| Crystal | Symmetry | Case | Method | Result |
|---|---|---|---|---|
| tetragonal MgBeTe2 | I-42d, no. 122 | Mg-site As (AsMg) | the study of a defect in HSE06 (with r2SCAN+rVV10's lattice and size correction) | donor level below the CBM (HSE06) 1.45 eV; defect acceptor ionization energy EA − EV calculated with HSE06 1.68 eV; HSE06 energy separation between the deepest defect level and the nearest band edge 1.39 eV |
| orthorhombic palladium disulfide | Pbca, no. 61 | H interstitial (H_i) | the study of a defect in HSE06 (with r2SCAN+rVV10's lattice and size correction) | donor level below the CBM (HSE06) 0.46 eV; defect acceptor ionization energy EA − EV calculated with HSE06 0.73 eV; HSE06 energy separation between the deepest defect level and the nearest band edge 0.46 eV; H⁺ interstitial formation energy at the valence band edge with respect to gas-phase H2 (HSE06 hybrid functional) 0.97 eV |
| HgBe7Te8 | C2 | interstitial H | the study of a defect in HSE06 (with r2SCAN's lattice and size correction) | donor level below the CBM (HSE06) 1.72 eV; defect acceptor ionization energy EA − EV calculated with HSE06 0.80 eV; HSE06 energy separation between the deepest defect level and the nearest band edge 0.80 eV; H⁺ interstitial formation energy at the valence band edge with respect to gas-phase H2 (HSE06 hybrid functional) 1.31 eV |